{"compound": "CsInCdBr6", "space_group": "P312", "method": "HSE", "formation enthalpy [eV atom⁻¹]": -1.28}
{"compound": "ordered In0.5Ga0.5P0.25Sb0.75", "space_group": "P3m1, no. 156", "method": "OFR2", "formation enthalpy [eV atom⁻¹]": -0.12}
{"compound": "UMo2O8 (uranium molybdenum oxide)", "space_group": "Pban, no. 50", "method": "r²SCAN", "formation enthalpy [eV atom⁻¹]": -2.59}
{"compound": "ordered MnFe2Si0.5Ge0.5", "space_group": "P4/mmm, no. 123", "method": "r²SCAN", "remark": "doubtful: it relaxed to a cell whose proportions differ from the given one's by over 8%", "formation enthalpy [eV atom⁻¹]": -0.04}
{"compound": "Cd2OSe", "space_group": "I-42d", "method": "r²SCAN", "formation enthalpy [eV atom⁻¹]": -0.93}
{"compound": "Sc-Cr-Rh compound Sc6CrRh5", "space_group": "Immm, no. 71", "method": "r²SCAN", "formation enthalpy [eV atom⁻¹]": -0.88}
{"compound": "Ca-Mn-Ga compound Ca2MnGa3", "space_group": "P63/mmc, no. 194", "method": "r²SCAN", "formation enthalpy [eV atom⁻¹]": -0.46}
{"compound": "Fe3Br8 (iron bromide)", "space_group": "C2/m, no. 12", "method": "r²SCAN+U+rVV10", "formation enthalpy [eV atom⁻¹]": -0.66}
{"compound": "AgCuCl6 (silver copper chloride)", "space_group": "R-3, no. 148", "method": "r²SCAN", "formation enthalpy [eV atom⁻¹]": -0.34}
{"compound": "Y-Ni-Ag compound Y2Ni2Ag", "space_group": "P4/mbm, no. 127", "method": "r²SCAN", "formation enthalpy [eV atom⁻¹]": -0.34}
{"compound": "BNH2F2", "space_group": "Cmc21", "method": "r²SCAN+rVV10", "formation enthalpy [eV atom⁻¹]": -1.81}
{"compound": "Mo4FeB3 (molybdenum iron boride)", "space_group": "I4/mcm, no. 140", "method": "r²SCAN", "formation enthalpy [eV atom⁻¹]": -0.39}